Simulation summary

Task: estimate the PET-MAD-S 1.6+D3(BJ) (machine-learned potential) result for TiSnPtS6 (P3m1).
Answer: lowest q = 0 optical phonon frequency ν_opt (minus sign if imaginary) 28.31 cm^-1